Task: estimate the r²SCAN+rVV10 result for CsRhUS3 (Cmcm, No. 63).
Answer: average volume per atom 25 Å^3/atom

Task: estimate the DFT (PBEsol) result for YPtSbO6 (P312, No. 149).
Answer: average volume per atom 13 Å^3/atom

Task: estimate the r²SCAN+D3(BJ) result for Na2CdHfSe2Te2 (Fmm2, No. 42).
Answer: average volume per atom 34 Å^3/atom

Q: What does r2SCAN meta-GGA give for La2YbRhO6 (P2_1/c, No. 14)?
A: The average volume per atom is 14 Å^3/atom.